Computed values

When CaO14P4V2 (P-1) is calculated with r2SCAN+U, the Pugh's ratio B/G is 1.67, the longitudinal sound velocity is 6.74 km/s, the transverse speed of sound is 3.89 km/s, the average acoustic velocity is 4.32 km/s, the Debye temperature (ΘD) is 561 K and the minimum lattice thermal conductivity is 1.5 W/(m K). When Ca7Cu17O24 (Pm) is calculated with r2SCAN, the Pugh's ratio B/G is 2.12, the longitudinal sound velocity is 4.81 km/s, the transverse speed of sound is 2.59 km/s, the average acoustic velocity is 2.89 km/s, the Debye temperature (ΘD) is 376 K and the minimum lattice thermal conductivity is 1.1 W/(m K). We ran r2SCAN on InMnPd6 (P4/mmm) (remark: metallic, and in good metals electrons carry most of the heat) and found that its Pugh's ratio B/G is 3.46, its longitudinal sound velocity is 4.53 km/s, its transverse speed of sound is 2.07 km/s, its average acoustic velocity is 2.33 km/s, its Debye temperature (ΘD) is 279 K and its minimum lattice thermal conductivity is 0.78 W/(m K). When Ca5Ga2Pd (I4/mcm) is calculated with r2SCAN (remark: metallic, and in good metals electrons carry most of the heat), the Pugh's ratio B/G is 3.32, the longitudinal sound velocity is 3.89 km/s, the transverse speed of sound is 1.80 km/s, the average acoustic velocity is 2.03 km/s, the Debye temperature (ΘD) is 199 K and the minimum lattice thermal conductivity is 0.45 W/(m K). We ran r2SCAN on GaMg3Pt2 (Fd-3m) (remark: metallic, and in good metals electrons carry most of the heat) and found that its Pugh's ratio B/G is 2.16, its longitudinal sound velocity is 4.49 km/s, its transverse speed of sound is 2.40 km/s, its average acoustic velocity is 2.68 km/s, its Debye temperature (ΘD) is 309 K and its minimum lattice thermal conductivity is 0.77 W/(m K). We ran r2SCAN on YAg2AsSe4 (P2/m) and found that its Pugh's ratio B/G is 3.12, its longitudinal sound velocity is 3.85 km/s, its transverse speed of sound is 1.83 km/s, its average acoustic velocity is 2.05 km/s, its Debye temperature (ΘD) is 215 K and its minimum lattice thermal conductivity is 0.52 W/(m K). When SmMo6S8 (R-3) is calculated with r2SCAN (remark: metallic, and in good metals electrons carry most of the heat), the Pugh's ratio B/G is 1.94, the longitudinal sound velocity is 5.18 km/s, the transverse speed of sound is 2.87 km/s, the average acoustic velocity is 3.19 km/s, the Debye temperature (ΘD) is 360 K and the minimum lattice thermal conductivity is 0.87 W/(m K). When RuTaTe4 (Pmn21) is calculated with r2SCAN+rVV10 (remark: metallic, and in good metals electrons carry most of the heat), the Pugh's ratio B/G is 2.36, the longitudinal sound velocity is 2.80 km/s, the transverse speed of sound is 1.45 km/s, the average acoustic velocity is 1.63 km/s, the Debye temperature (ΘD) is 164 K and the minimum lattice thermal conductivity is 0.36 W/(m K).